First-principles data

Task: estimate the r2SCAN+rVV10 with HSE06 band edges result for the MgAl2Se4(0001)/Y2Si2O7(110) heterojunction.
Answer: valence offset (film less substrate) 2.22 eV and conduction offset (film less substrate) -2.44 eV

Task: estimate the r2SCAN+rVV10 with HSE06 band edges result for Fm-3m CaS(100) on P-3m1 Pr2O2S(01-11) (remark: 4f levels left out).
Answer: valence offset (film less substrate) 0.477 eV and conduction offset (film less substrate) -0.00311 eV

Task: estimate the r2SCAN+rVV10 with HSE06 band edges result for the YNiSb(110)/cubic CdSe(110) heterojunction.
Answer: valence offset (film less substrate) 1.54 eV and conduction offset (film less substrate) 0.55 eV

Q: What does r2SCAN+rVV10 with HSE06 band edges give for the BeF2(10-10)/KI(110) heterojunction?
A: The valence offset (film less substrate) is -4.90 eV and the conduction offset (film less substrate) is 1.46 eV.

Q: What does r2SCAN+rVV10 with HSE06 band edges give for the Fe3Al2Si3(001)/LaOS(111) heterojunction?
A: The valence offset (film less substrate) is 0.04 eV and the conduction offset (film less substrate) is -1.47 eV.

Task: estimate the r2SCAN+rVV10 with HSE06 band edges result for the Ca2SnO4(101)/GaP(110) heterojunction.
Answer: valence offset (film less substrate) -2.20 eV and conduction offset (film less substrate) 0.06 eV

Task: estimate the r2SCAN+rVV10 with HSE06 band edges result for Pm-3m RbAu(110) on F-43m GaAs(110).
Answer: valence offset (film less substrate) 0.00961 eV and conduction offset (film less substrate) -1.12 eV

Q: What does r2SCAN+rVV10 with HSE06 band edges give for the BaZnO2(10-10)/CuInO2(01-12) heterojunction?
A: The valence offset (film less substrate) is -1.50 eV and the conduction offset (film less substrate) is 0.795 eV.

Task: estimate the r2SCAN+rVV10 with HSE06 band edges result for the Ga3PO7(11-20)/AgCu2PS4(010) heterojunction.
Answer: valence offset (film less substrate) -2.42 eV and conduction offset (film less substrate) 0.55 eV

Task: estimate the r2SCAN+rVV10 with HSE06 band edges result for the cubic ZnS(110)/LiZnN(110) heterojunction.
Answer: valence offset (film less substrate) -1.77 eV and conduction offset (film less substrate) -0.263 eV

Q: What does r2SCAN+rVV10 with HSE06 band edges give for R-3 BiI3(0001) on Cmcm Ta3N5(001)?
A: The valence offset (film less substrate) is -1.86 eV and the conduction offset (film less substrate) is -2.09 eV.

Q: What does r2SCAN+rVV10 with HSE06 band edges give for P2/c MgWO4(010) on P63/mmc BaNiO3(11-20)?
A: The valence offset (film less substrate) is -0.17 eV and the conduction offset (film less substrate) is 1.45 eV.

Task: estimate the r2SCAN+rVV10 with HSE06 band edges result for the Ca2GeO4(010)/Si(100) heterojunction, lattice match 2.
Answer: valence offset (film less substrate) -3.73 eV and conduction offset (film less substrate) 0.609 eV

Task: estimate the r2SCAN+rVV10 with HSE06 band edges result for F-43m BAs(110) on Pnma LaLuO3(100).
Answer: valence offset (film less substrate) 3.61 eV and conduction offset (film less substrate) -1.19 eV

Q: What does r2SCAN+rVV10 with HSE06 band edges give for the SrSiO3(10-1)/Zr2N2S(10-10) heterojunction?
A: The valence offset (film less substrate) is -3.29 eV and the conduction offset (film less substrate) is 1.74 eV.

Task: estimate the r2SCAN+rVV10 with HSE06 band edges result for the cubic ZnS(110)/GeSe(001) heterojunction.
Answer: valence offset (film less substrate) -1.22 eV and conduction offset (film less substrate) 0.852 eV

Q: What does r2SCAN+rVV10 with HSE06 band edges give for Fm-3m BaSe(100) on P-421m AgYTe2(100)?
A: The valence offset (film less substrate) is 0.81 eV and the conduction offset (film less substrate) is 2.05 eV.

Q: What does r2SCAN+rVV10 with HSE06 band edges give for the cubic La2O3(110)/SiGe(110) heterojunction?
A: The valence offset (film less substrate) is -3.53 eV and the conduction offset (film less substrate) is 0.374 eV.

Task: estimate the r2SCAN+rVV10 with HSE06 band edges result for the GaAs(110)/RbLaO2(10-14) heterojunction.
Answer: valence offset (film less substrate) 1.41 eV and conduction offset (film less substrate) -2.03 eV

Q: What does r2SCAN+rVV10 with HSE06 band edges give for the CaO(100)/SrTiO3(100) heterojunction?
A: The valence offset (film less substrate) is -0.73 eV and the conduction offset (film less substrate) is 1.25 eV.

Task: estimate the r2SCAN+rVV10 with HSE06 band edges result for the MgF2(101)/Ca2GeO4(100) heterojunction.
Answer: valence offset (film less substrate) -2.91 eV and conduction offset (film less substrate) 1.27 eV

Task: estimate the r2SCAN+rVV10 with HSE06 band edges result for the CsICl2(01-12)/SrTiO3(110) heterojunction.
Answer: valence offset (film less substrate) -0.113 eV and conduction offset (film less substrate) -0.243 eV

Task: estimate the r2SCAN+rVV10 result for I-42d CuInSe2(110) on I-42d ZnSnAs2(110) (remark: not checked against measurements).
Answer: valence offset (film less substrate) 0.01 eV and conduction offset (film less substrate) -0.26 eV

Q: What does r2SCAN+rVV10 with HSE06 band edges give for the KMgF3(100)/ZnSnP2(100) heterojunction?
A: The valence offset (film less substrate) is -3.18 eV and the conduction offset (film less substrate) is 4.90 eV.